Na2Pb2S6U in C2/m, no. 12 by r2SCAN+rVV10 -> stiffness matrix element C$_{44}$ 16.2 GPa, stiffness matrix element C$_{55}$ 16.9 GPa, stiffness matrix element C$_{66}$ 20.8 GPa, stiffness matrix element C$_{15}$ -6.8 GPa, stiffness matrix element C$_{25}$ 5.4 GPa, stiffness matrix element C$_{35}$ -2.5 GPa
Pt3AuSb8 in R-3 by DFT (r2SCAN) -> stiffness matrix element C$_{15}$ -1.1 GPa
VMn2B4 in Immm by DFT (r2SCAN) -> stiffness matrix element C$_{11}$ 606 GPa, stiffness matrix element C$_{12}$ 135 GPa, stiffness matrix element C$_{13}$ 93.4 GPa, stiffness matrix element C$_{22}$ 453 GPa, stiffness matrix element C$_{23}$ 113 GPa, stiffness matrix element C$_{33}$ 578 GPa
orthorhombic Sc$_{2}$TiPt$_{2}$In$_{3}$ in Amm2, no. 38 by DFT (r2SCAN) -> stiffness matrix element C$_{44}$ 50.6 GPa, stiffness matrix element C$_{55}$ 60.6 GPa, stiffness matrix element C$_{66}$ 62.7 GPa
tetragonal YScNb$_{2}$Ge$_{2}$ in P4mm, no. 99 by DFT (r2SCAN) -> stiffness matrix element C$_{11}$ 154 GPa, stiffness matrix element C$_{12}$ 129 GPa, stiffness matrix element C$_{13}$ 60.3 GPa, stiffness matrix element C$_{33}$ 201 GPa, stiffness matrix element C$_{44}$ 64.2 GPa, stiffness matrix element C$_{66}$ 108 GPa
KEuCr2O8 in C2/m by DFT (r2SCAN) -> stiffness matrix element C$_{46}$ -1.5 GPa
La3Mg4Rh4 in Immm by DFT (r2SCAN) -> stiffness matrix element C$_{44}$ 20.7 GPa, stiffness matrix element C$_{55}$ 18.4 GPa, stiffness matrix element C$_{66}$ 39.2 GPa
C5H7N2O3PZn in P21/c by r2SCAN+rVV10 -> stiffness matrix element C$_{11}$ 28.0 GPa, stiffness matrix element C$_{12}$ 14.3 GPa, stiffness matrix element C$_{13}$ 12.9 GPa, stiffness matrix element C$_{22}$ 26.9 GPa, stiffness matrix element C$_{23}$ 13.6 GPa, stiffness matrix element C$_{33}$ 34.7 GPa